## Hg3BrF (Imm2)
hybrid DFT (HSE06) results
theoretical least direct gap: 1.54 eV
theoretical band gap with spin-orbit coupling: 1.47 eV
theoretical least direct gap with spin-orbit coupling: 1.56 eV

## SrGa2Se4 (Cccm)
hybrid DFT (HSE06) results
theoretical least direct gap: 2.88 eV
theoretical band gap with spin-orbit coupling: 2.73 eV

## CuP2O6 (C2/c)
hybrid DFT (HSE06) results
theoretical least direct gap: 4.77 eV

## CsS3 (P-1)
hybrid DFT (HSE06) results
theoretical least direct gap: 2.49 eV
theoretical band gap with spin-orbit coupling: 2.40 eV

## BiSrBa2O6 (R-3)
hybrid DFT (HSE06) results
theoretical least direct gap: 0.43 eV

## stannite Cu2CdSnS4 (I-42m)
DFT (r2SCAN) results
theoretical least direct gap: 0.29 eV
theoretical band gap with spin-orbit coupling: 0.26 eV
measured: band gap = 1.4 eV (tetragonal), band gap = 1.39 eV (tetragonal)

## AuCl3 (P21/c)
hybrid DFT (HSE06) results
theoretical least direct gap: 2.52 eV
theoretical band gap with spin-orbit coupling: 2.40 eV
theoretical least direct gap with spin-orbit coupling: 2.52 eV

## TaMg2Li3O6 (C2/m)
hybrid DFT (HSE06) results
theoretical least direct gap: 6.12 eV
theoretical band gap with spin-orbit coupling: 5.95 eV
theoretical least direct gap with spin-orbit coupling: 6.10 eV

## PtP2O6 (Pmna)
hybrid DFT (HSE06) results
theoretical least direct gap: 4.52 eV
theoretical band gap with spin-orbit coupling: 4.21 eV
theoretical least direct gap with spin-orbit coupling: 4.30 eV

## Cu2LiF5 (Cmcm)
hybrid DFT (HSE06) results
theoretical least direct gap: 4.73 eV

## MgB2O4 (C2/c)
hybrid DFT (HSE06) results
theoretical least direct gap: 9.05 eV

## HoSeO3F (P21/c)
hybrid DFT (HSE06) results
remark: 4f levels left out
theoretical least direct gap: 6.02 eV

## YAg3Sc2Se6 (C2/m)
hybrid DFT (HSE06) results
theoretical least direct gap: 2.32 eV
theoretical band gap with spin-orbit coupling: 1.98 eV

## Bi3CeRb3S8 (R-3m)
hybrid DFT (HSE06) results
theoretical least direct gap: 2.19 eV
theoretical band gap with spin-orbit coupling: 1.94 eV
theoretical least direct gap with spin-orbit coupling: 2.05 eV

## C5H5Cl2N3 (Iba2)
hybrid DFT (HSE06) results
theoretical least direct gap: 3.82 eV
theoretical band gap with spin-orbit coupling: 3.66 eV

## In3PdNa3O8 (R-3m)
hybrid DFT (HSE06) results
theoretical least direct gap: 3.75 eV
theoretical band gap with spin-orbit coupling: 3.27 eV